Calculated properties

r²SCAN+rVV10 predicts that Li2TcCl6 in R-3 has a largest atomic moment of 2.07 μB, a magnetisation of 0.00 T and a lead of parallel spins over the best other order of -6 meV per magnetic atom.
PBEsol+DMFT at 600 K with a fixed double counting, paramagnetic gives orthorhombic La2CoSn4 in Amm2 a paramagnet's gap by DMFT of 0.0 eV, a mass enhancement by DMFT of 1.3, an electronic heat capacity coefficient γ by DMFT, per formula unit of 12.6 mJ/(mol K²), a largest instantaneous local moment along one axis by DMFT of 1.44 μB and a paramagnet's largest lasting local moment along one axis by DMFT of 0.4 μB.
r²SCAN predicts that orthorhombic Li2SiN2 in Pna21 has a density of 2.59 g/cm³, an energy above competing phases of 34 meV/atom and a cohesive energy of 4.56 eV/atom.
r²SCAN predicts that cubic ordered Mg0.75Zn0.25O in Pm-3m has a density of 4.46 g/cm³, an energy above competing phases of 22 meV/atom and a cohesive energy of 4.86 eV/atom.
r²SCAN predicts that tetragonal Sr2(PO4)F in I-42d has a density of 4.08 g/cm³, an energy above competing phases of 61 meV/atom and a cohesive energy of 5.73 eV/atom.
r²SCAN+rVV10 predicts that tetragonal NaScH4 in P4/mmm has a volume of 10.4 Å³/atom.
GGA-PBE predicts that Pt3PdSi4 in Pm (+2% uniaxial strain along [100]) has a calculated band gap of 0.00 eV.
PET-OMat-S (machine-learned potential) predicts that cubic ZnIn2 in Fm-3m has a formation energy of 0.03 eV/atom.
DFT-LDA predicts that B2 OsAl has a density of states within about 0.4 eV of the Fermi level of 0.624 states/eV per atom.
r²SCAN gives TlBa2TaO6 in Fm-3m a magnetic moment of 0.00 μB/atom.
r²SCAN+D4 predicts that triclinic ZnTiH2Se4 in P-1 has a calculated band gap of 0.67 eV.
r²SCAN gives monoclinic CsRbCaSi4 in P21/m a density of 2.84 g/cm³, an energy above competing phases of 28 meV/atom and a cohesive energy of 3.41 eV/atom.
r²SCAN gives triclinic LaGdCl6 in P-1 a largest atomic moment of 6.98 μB, a magnetisation of 0.40 T and a lead of parallel spins over the best other order of 0.0 meV per magnetic atom.
PBE linear response, Monte Carlo gives monoclinic Cs3Mn4Fe2Sb6 in C2/m (transition: Néel) a Néel temperature by linear response of 275 K.
PBE+D3(BJ) gives a sheet of HfZrS2Se2 in P2/m (2 layers) a cleavage energy of 0.43 J/m2.
r²SCAN predicts that cubic MnRhPtZn in F-43m has a shear modulus of 68.9 GPa and a Young's modulus of 184 GPa.
PET-MAD-S 1.6 (machine-learned potential) predicts that cubic LaH2 (-0.5% biaxial strain in the (001) plane) has a lowest optical phonon at the zone centre (negative if imaginary) of 807.7 cm⁻¹.
r²SCAN gives orthorhombic Zr4CdAl2 in Cmmm a density of 6.22 g/cm³, an energy above competing phases of 5 meV/atom, a cohesive energy of 4.81 eV/atom and a states at Fermi level of 0.61 per eV per atom.
MACE-MPA-0 (machine-learned potential) gives rhombohedral Cd2InGa3O8 in R-3m (+2.4% biaxial strain in the (0001) plane) a volume of 12.9 Å³/atom.
GGA-PBEsol gives EuSb2O4Cl in P4/mmm an energy to lift an f electron into the empty bands, in the Hubbard-I limit of 7.7 eV.
r²SCAN gives monoclinic NaPH2 in P21/m a density of 1.51 g/cm³, an energy above competing phases of 16 meV/atom and a cohesive energy of 2.54 eV/atom.
PBE+D3(BJ) gives a sheet of TaS2 in R-3m (3 layers) a cleavage energy of 0.59 J/m2.
r²SCAN, of the electrons alone, at long wavelengths predicts that hexagonal K2HfTe3 in P63/mcm has a birefringence of 1.528 and a refractive index of 2.903.
r²SCAN+rVV10 predicts that tetragonal La5SbSe4 in I4/mmm has a density of 6.37 g/cm³, an energy above competing phases of 21 meV/atom, a cohesive energy of 5.58 eV/atom and a states at Fermi level of 0.53 per eV per atom.